DFT results

Rb3Mn4F12 (space group Im-3m); r2SCAN+U; Bader partial charge averaged over Rb sites 0.90 e; Bader partial charge averaged over Mn sites 1.77 e; Bader partial charge averaged over F sites -0.81 e
Ca<sub>2</sub>PaNpO<sub>8</sub> (space group P2/m, monoclinic); DFT-r2SCAN; Bader partial charge averaged over Ca sites 1.62 e; Bader partial charge averaged over Pa sites 2.96 e; Bader partial charge averaged over Np sites 2.91 e; Bader partial charge averaged over O sites -1.14 e
Li<sub>3</sub>UN<sub>3</sub> (space group Pm-3m, cubic); DFT-r2SCAN; Bader partial charge averaged over Li sites 0.88 e; Bader partial charge averaged over U sites 2.51 e; Bader partial charge averaged over N sites -1.71 e
AuGeTe<sub>4</sub> (space group C2/m, monoclinic); r2SCAN+rVV10; Bader partial charge averaged over Au sites -0.28 e; Bader partial charge averaged over Ge sites 0.34 e; Bader partial charge averaged over Te sites -0.01 e
Ti<sub>3</sub>AtCl<sub>7</sub> (space group Cm, monoclinic); r2SCAN+U+rVV10; Bader partial charge averaged over Ti sites 1.75 e; Bader partial charge averaged over At sites -0.42 e; Bader partial charge averaged over Cl sites -0.69 e
C<sub>14</sub>H<sub>12</sub>Cl<sub>2</sub>Cu<sub>2</sub>N<sub>6</sub> (space group C2/c, monoclinic); r2SCAN+rVV10; Bader partial charge averaged over Cu sites 0.75 e; Bader partial charge averaged over C sites 0.16 e; Bader partial charge averaged over N sites -0.57 e; Bader partial charge averaged over H sites 0.09 e; Bader partial charge averaged over Cl sites -0.69 e
Zr2CuIn (space group I4/mmm); DFT-r2SCAN; Bader partial charge averaged over Zr sites 0.75 e; Bader partial charge averaged over Cu sites -0.74 e; Bader partial charge averaged over In sites -0.75 e
SrCu<sub>6</sub>P<sub>2</sub> (space group P4/mmm, tetragonal); DFT-r2SCAN; Bader partial charge averaged over Sr sites 1.46 e; Bader partial charge averaged over Cu sites 0.07 e; Bader partial charge averaged over P sites -0.95 e